{"formula": "RhCuGa2", "sg": "Fm-3m", "xc": "r²SCAN", "E_f [eV atom⁻¹]": -0.33}
{"formula": "CdZn7S5Se3", "sg": "P3m1", "xc": "r2SCAN+rVV10", "E_f [eV atom⁻¹]": -0.90}
{"formula": "Mg6Ag2Al", "sg": "Immm", "xc": "r²SCAN", "E_f [eV atom⁻¹]": -0.07}
{"formula": "CsRbPdSe2", "sg": "C2/m", "case": "C2/m order with 36% unlike pairs", "xc": "HSE06", "E_f [eV atom⁻¹]": -1.04}